Calculated properties

Within DFT-r2SCAN, CsK3Sb2O5 (Cm, #8) is found to have a valence-band separation E_v1 − E_v2 of 0.34 eV.